{"formula": "BaCa2NP", "sg": "P4/mmm", "case": "at 1.5 GPa", "xc": "r²SCAN", "remark": "doubtful", "lattice constant c [Å]": 5.285}